DFT results

Formula; Symmetry; Method; Result
Rb2PaTaO6; Fm-3m; r2SCAN+U; magnetic moment 0.00 μB per atom
10^17.55 cm⁻³ Al-doped 4H-SiC from growth at 1500 °C and anion share 0.8; -; HSE06 defect energies in mass action; "log10 of the holes per cm³ 16.75; supersaturation -1.13 eV"